Computed values

1. CaEuCN$_2$Br$_2$ (space group Cm, No. 8): r2SCAN shifted to the HSE06 gap E$_{onset}$ (direct absorption, α = 1/μm) 3.42 eV, calculated optical absorption onset relative to E$_g$ 0.14 eV, E$_{onset}$ (direct absorption, α = 10/μm) 3.52 eV, absorption coefficient at 589 nm from direct transitions 0.00 per μm, ideal solar cell efficiency η (thickness L = 0.5 μm, direct absorption) 1.6 %
2. crystalline HfZrC$_2$/HfSiO$_4$, interfacial oxygen 4.5 nm⁻²: r2SCAN with HSE06 band edges (remark: a learned potential made the glass; doubtful) barrier height Φ$_{Bp}$ 4.946 eV